DFT results

OsMnAgO4 (P4122, #91) by PBE+U → cell volume V (28 atoms) 366.0 Å³, volume per atom 13.07 Å³
Sn2Te5 (C2/m, #12) by PBEsol → cell volume V (14 atoms) 463.3 Å³